Simulation summary

Within r2SCAN meta-GGA, InGaAs2 (space group R3m) is found to have a frequency of the lowest Γ-point optical mode (negative values denote imaginary frequencies) of 38.77 cm⁻¹, an average lattice thermal conductivity at 300 K of 15.54 W m⁻¹ K⁻¹, a basal-plane (⊥ c) lattice thermal conductivity at T = 300 K of 16.69 W m⁻¹ K⁻¹ and an average lattice thermal conductivity of the isotopically pure crystal at 300 K of 15.67 W m⁻¹ K⁻¹. Experiment gives In0.5Ga0.5As (alloy, F-43m) a thermal conductivity of 0.05 W/(cm K) (polycrystal, lattice part, minimum of the alloy series).